When Na₃ZnF₆ in P2₁/c is calculated with DFT-r2SCAN, the volume of the conventional unit cell is 244.0 Å³ and the number of formula units Z is 2.